| Crystal | Space group | Theory | Remark | Result |
|---|---|---|---|---|
| ZrAuIn | P-42m | r2SCAN | - | unit cell volume 279.7 Å³; number of formula units Z 4 |
| TaW2Mo | Immm | r2SCAN | - | unit cell volume 130.1 Å³; number of formula units Z 2 |
| BrI | Cmcm | optPBE-vdW | doubtful: it relaxed to a cell whose proportions differ from the given one's by over 8% | unit-cell volume 314.0 Å³; number of atoms in the cell 8 |
| Mn2F5 | P-1 | r2SCAN+U | - | cell volume V (14 atoms) 186.6 Å³; volume per atom 13.33 Å³ |
| Ba2AlTe4 | P2_1/m, monoclinic | HISS | - | conventional cell volume (14 atoms) 517.4 Å³ |
| Cu6GeSi | P4/mmm | r2SCAN | - | conventional cell volume (8 atoms) 96.08 Å³ |
| Li3BeBrF4 | R3m | r2SCAN | - | unit cell volume (hexagonal axes) 375.8 Å³; number of atoms in the cell 27 |
| CsVTe3 | C222_1, orthorhombic | TM | - | unit cell volume 659.6 Å³; number of atoms in the cell 20; volume per atom 32.98 Å³ |
| HfCo5 | Cmmm, orthorhombic | SevenNet-0 (machine-learned potential) | - | cell volume V (Z = 2) 145.8 Å³ |
| Mn2Pt5Zn | Pbam, orthorhombic | r2SCAN | - | unit cell volume (Z = 2) 235.7 Å³ |
| Hf3GeO | Cmcm, orthorhombic | PBEsol | - | unit cell volume (Z = 4) 317.4 Å³ |
| hexagonal yttrium indium oxide | P6_3cm, hexagonal | r2SCAN | - | unit cell volume 420.3 Å³; number of formula units Z 6 |